First-principles data

TaAl (space group P4/mmm, tetragonal) was studied in PET-OMat-S (machine-learned potential), where its volume of the conventional unit cell equals 33.61 Å³ and its number of formula units Z equals 1.

Within r2SCAN+D3(BJ), ordered SnS₁.₅Se₀.₅ (space group Pm, monoclinic) is found to have a volume of the conventional unit cell of 143.0 Å³ and a number of atoms in the cell of 6.

corundum-type V2O3 (space group R-3c) was studied in r²SCAN, where its volume of the conventional unit cell (hexagonal axes, 30 atoms) equals 301.7 Å³.

Within GGA-PBEsol, Mg₂PtPd (space group I4/mmm, tetragonal) is found to have a volume of the conventional unit cell (Z = 2) of 123.2 Å³.

Sc6RuIn5 (space group Cmmm) was studied in r²SCAN, where its volume of the conventional unit cell (Z = 2) equals 507.4 Å³.

K2B4O7 (space group P-1) was studied in r²SCAN, where its volume of the conventional unit cell (52 atoms) equals 622.4 Å³ and its volume per atom equals 11.97 Å³.

ordered CdSe₀.₄S₀.₂Te₀.₄ (space group Imm2, orthorhombic) was studied in GGA-PBEsol, where its volume of the conventional unit cell equals 594.0 Å³ and its number of atoms in the cell equals 20.

Within PET-OMAD-S+D3(BJ) (machine-learned potential), MoSeTe (space group P3̄m1, trigonal) is found to have a volume of the conventional unit cell of 124.4 Å³ and a number of atoms in the cell of 6.

Within GGA-PBEsol, Ag2In2STe3 (space group C2) is found to have a volume of the conventional unit cell of 486.7 Å³, a number of formula units Z of 2 and a volume per atom of 30.42 Å³.

Within r2SCAN+D4, BiSbTe₂S (space group R3m, rhombohedral) is found to have a volume of the conventional unit cell (hexagonal axes, 15 atoms) of 468.3 Å³.

In₂BiP (space group P4̄m2, tetragonal) was studied in TPSS, where its volume of the conventional unit cell equals 129.5 Å³ and its number of formula units Z equals 1.

Within GGA-PBE, L11 PtCu (space group R3̄m, rhombohedral) is found to have a volume of the conventional unit cell (hexagonal axes) of 84.01 Å³, a number of formula units Z of 3 and a volume per atom of 14.00 Å³.